r2SCAN with spin–orbit coupling run on Zr2Co21B6 (space group Fm-3m, cubic) finished: local orbital moment on Zr for spin quantisation along the a axis = -0.008 μB